Crystal & Symmetry & Theory & Result \\
\hline
CoCaPH & R$\bar{3}$m & SOGGA11 & cell volume (hexagonal axes) 362.4 Å³; number of formula units Z 6 \\
zinc cyanamide (ZnCN$_{2}$) & I$\bar{4}$2d & DFT-PBEsol & unit cell volume (32 atoms) 416.4 Å³; volume per atom 13.01 Å³ \\
AuCu3-type ScIn3 & Pm-3m & SevenNet-l3i5 (machine-learned potential) & unit cell volume 93.35 Å³; number of formula units Z 1; volume per atom 23.34 Å³ \\
rocksalt calcium sulfide & - & PBE+D3(BJ) & cell volume (8 atoms) 178.6 Å³; volume per atom 22.32 Å³ \\